Simulation summary

Q: What does r2SCAN+rVV10 give for C4H10Cl4O2W [Cc]?
A: The C11 is 24.1 GPa, the C12 is 7.4 GPa, the C13 is 8.4 GPa, the C22 is 19.8 GPa, the C23 is 8.2 GPa and the C33 is 16.7 GPa.

Task: estimate the derived from AMSET without the carriers' screening of phonons (r2SCAN's bands fitted to HSE06's, with spin-orbit coupling), and from the phonons' Boltzmann equation (r2SCAN) result for ZnCd2MgSb4 [Pc] (temperature: 300).
Answer: p-type zT_max at 600 K with κ_lat extrapolated from 300 K 0.79

Q: What does hybrid DFT (HSE06) give for a hydrogen interstitial defect in moganite (SiO2)?
A: The (−/+) CTL above the VBM is 5.07 eV and the (−/+) CTL below the CBM is 2.70 eV.

Q: What does r2SCAN+rVV10 give for C30H34P2S2 [P1]?
A: The C–H nearest-neighbor distance is 1.08 Å, the C–C nearest-neighbor distance is 1.36 Å, the C–P nearest-neighbor distance is 1.81 Å and the P–S nearest-neighbor distance is 1.95 Å.

Task: estimate the r2SCAN+rVV10 result for C12H11NO7 [P-1].
Answer: splitting of the top two valence bands 0.00 eV

Task: estimate the DFT (r2SCAN) result for NiNbTaP [P21/m].
Answer: calculated band-gap energy (incl. SOC) 0.00 eV

Q: What does r2SCAN with HSE06 band edges give for a substitutional fluorine impurity at the oxygen site in PdLi2O2 [Immm] (in the growth that favours it most)?
A: The E_f(q = +1, E_F = E_VBM) is 0.61 eV, the E_f(q = 0, E_F = E_VBM) is 2.28 eV and the E_f(q = -1, E_F = E_VBM) is 4.55 eV.

Task: estimate the DFT (r2SCAN) result for Mn3P [I-4].
Answer: imaginary part of the dielectric constant at a wavelength of 633 nm 21

Q: What does DFT (r2SCAN) give for Rh2La2O7 [Fd-3m]?
A: The net magnetic moment μ is 0.2 μB per atom.

Task: estimate the DFT (r2SCAN) result for Ti2SrBaO6 [I4mm].
Answer: largest electronic linear electro-optic coefficient r^el 1.95 pm/V

Q: What does r2SCAN+rVV10 give for C4H6ClLiN2 [Pca21]?
A: The C11 is 10.5 GPa, the C12 is 9.6 GPa, the C13 is 3.0 GPa, the C22 is 27.3 GPa, the C23 is 3.7 GPa and the C33 is 15.3 GPa.

Task: estimate the DFT (r2SCAN) result for MgNa2Cl4 [Pbam].
Answer: bulk elastic modulus 30 GPa

Task: estimate the r2SCAN+rVV10 result for C6H15ClN4O2 [P1].
Answer: number of 2p electrons per nitrogen atom in filled states 4.0, VBM-referenced center of mass of the occupied N 2p partial DOS -5.50 eV, number of 3p electrons per chlorine atom in filled states 5.7 and VBM-referenced center of mass of the occupied Cl 3p partial DOS -0.52 eV

Task: estimate the HSE06+D3 result for a 2D slab of Y2CI2 [P-3m1] (3 layers).
Answer: cleavage energy E_cl 0.2 J/m2

Task: estimate the DFT (r2SCAN) result for PuUCa2P4 [P2/m].
Answer: U–P nearest-neighbor distance 2.76 Å, Pu–P nearest-neighbor distance 2.83 Å and Ca–P nearest-neighbor distance 2.94 Å

Q: What does DFT (PBEsol) give for a substitutional yttrium impurity at the barium site (7-fold site) in beta-K2SO4-type Ba2SiO4 (1 in 8)?
A: The substitutional energy is 1.5 eV.

Task: estimate the MS-B86bl result for Cd2Ca3Ge4 [C2/m] (on the lattice of Ca3In2Ge4).
Answer: mean density of states in a window of roughly ±0.2 eV centred on E_F 0.349 states/eV per atom

Task: estimate the DFT (r2SCAN) result for L-SbOF [Pnma].
Answer: net magnetic moment μ 0.0 μB per atom

Task: estimate the DFT (r2SCAN) result for PtScCa [Pnma].
Answer: number of 3d electrons per scandium atom in filled states 1.9, occupied Sc 3d band centre relative to E_F -2.08 eV, number of 5d electrons per platinum atom in filled states 9.2 and occupied Pt 5d band centre relative to E_F -3.58 eV

Task: estimate the AM05 result for Al3Cu [Pm-3m] (on the lattice of TiAl3).
Answer: mean density of states in a window of roughly ±0.2 eV centred on E_F 0.366 states/eV per atom and average electron speed at the Fermi level 12.10 10⁵ m/s

Q: What does DFT (r2SCAN) give for ScFe6Sn6 [P6/mmm]?
A: The d ln M/d ln V is 0.75 and the modulus of hydrostatic compression is 106 GPa.

Q: What does r2SCAN+rVV10 give for BiTaTi [P4/nmm]?
A: The wavelength of the dip in R(λ) is 600 nm and the reflectance at the local minimum of the reflection spectrum is 42 %.

Q: What does DFT (r2SCAN) give for Tm2Ru2O7 [Fd-3m]?
A: The G is 101 GPa, the Young's modulus (Y) is 263 GPa, the Poisson's ratio (μ) is 0.30, the ρ is 8.54 g/cc, the modulus of hydrostatic compression is 218 GPa and the universal anisotropic index is 0.02.

Q: What does r2SCAN+rVV10 give for P-4m2 InGaAs2(100) [zincblende (110)] on I-42d CdSnP2(110)?
A: The separation work is 1.59 J/m2, the d_min across the interface is 2.34 Å and the interface dipole is 0.05 eV.